r2SCANh predicts that barium cuprate [#63] has a cell volume (16 atoms) of 261.9 Å³.

r2SCAN gives zirconium disulphide [#227] a cell volume (48 atoms) of 1146 Å³.

HSE06 gives MnNi2Ga3 [#123] (remark: not the ground state) a cell volume of 78.16 Å³ and a number of atoms in the cell of 6.

PET-OMAD-S (machine-learned potential) gives Cs2H2Te [#15] a cell volume of 663.3 Å³ and a number of atoms in the cell of 20.

MS0 predicts that InScCu2O2Te2 [#99] has a cell volume of 141.3 Å³, a number of atoms in the cell of 8 and a volume per atom of 17.66 Å³.

SevenNet-l3i5 (machine-learned potential) predicts that zinc monoxide [#108] has a cell volume (Z = 8) of 222.9 Å³ and a volume per atom of 13.93 Å³.

HSE06 gives ZrTaNb4N6 [#187] a cell volume of 127.8 Å³ and a number of formula units Z of 1.

PET-OMat-S (machine-learned potential) gives HfZrCrMo3 [#160] a cell volume (hexagonal axes) of 313.7 Å³, a number of formula units Z of 3 and a volume per atom of 17.43 Å³.

PBEsol predicts that TiWCSi [#160] has a cell volume (hexagonal axes, 12 atoms) of 153.8 Å³.

AM05 gives BaCu2HfS4 [#23] a cell volume of 368.6 Å³ and a number of atoms in the cell of 16.

revPBE+D3(BJ) gives Ca4S3O [Pm-3m] a cell volume (Z = 1) of 162.9 Å³.

r2SCAN gives BeAlSiO4(OH) [P21/c] a cell volume (Z = 4) of 312.1 Å³ and a volume per atom of 8.670 Å³.

r2SCAN+rVV10 predicts that C8H8INO4S [#2] has a cell volume of 509.7 Å³, a number of formula units Z of 2 and a volume per atom of 11.08 Å³.

r2SCAN gives MgZn3W4S16 [C2] a cell volume (48 atoms) of 1052 Å³.

PET-OMat-S (machine-learned potential) predicts that LaCoPtSi2 [I-4m2] has a cell volume (10 atoms) of 173.2 Å³ and a volume per atom of 17.32 Å³.

PET-OMat-S (machine-learned potential) predicts that YCu [Pm-3m] has a cell volume of 41.82 Å³ and a number of atoms in the cell of 2.

PBEsol gives CsAuSe [#63] a cell volume of 421.2 Å³ and a number of atoms in the cell of 12.

PET-OMat-S (machine-learned potential) gives ZnCN2 [C2/m] a cell volume of 88.23 Å³ and a number of formula units Z of 2.

r2SCAN+D3(BJ)-ATM+SOC gives Na2LiAg3C6 [R32] a cell volume (hexagonal axes) of 691.5 Å³ and a number of atoms in the cell of 36.

r2SCAN+rVV10 gives Cs3K3CaBr8 [#166] a cell volume (hexagonal axes) of 1884 Å³, a number of atoms in the cell of 45 and a volume per atom of 41.87 Å³.

r2SCAN+rVV10 gives K2AgPa2Se6 [C2/c] a cell volume of 1392 Å³ and a number of formula units Z of 4.

r2SCAN gives Ca2GaSbN4 [#4] a cell volume of 229.1 Å³ and a number of formula units Z of 2.

r2SCAN predicts that Sr2Ca2Ag15 [#166] has a cell volume (hexagonal axes) of 1204 Å³, a number of formula units Z of 3 and a volume per atom of 21.12 Å³.

r2SCAN gives InTiN2 [#160] a cell volume (hexagonal axes, Z = 18) of 978.5 Å³.

r2SCAN predicts that NbV2 [Fd-3m] has a cell volume (24 atoms) of 361.9 Å³.

r2SCAN predicts that Ba3SrPt2I2 [#6] has a cell volume of 290.6 Å³ and a number of atoms in the cell of 8.

r2SCAN+U gives Ni3O4 [#12] a cell volume (28 atoms) of 273.6 Å³.

PET-MAD-S 1.6 (machine-learned potential) gives Mo2SnP [Pmn21] a cell volume of 136.6 Å³ and a number of atoms in the cell of 8.

r2SCAN gives CdZnSbAs [#19] a cell volume (16 atoms) of 420.0 Å³.

SevenNet-l3i5 (machine-learned potential) predicts that MgZn2Al2Si3N8 [Pm] has a cell volume of 171.2 Å³, a number of formula units Z of 1 and a volume per atom of 10.70 Å³.

r2SCAN gives Y5C3H4 [#166] a cell volume (hexagonal axes) of 518.4 Å³ and a number of atoms in the cell of 36.

r2SCAN predicts that CsSm2CuSe4 [#63] has a cell volume of 911.4 Å³ and a number of atoms in the cell of 32.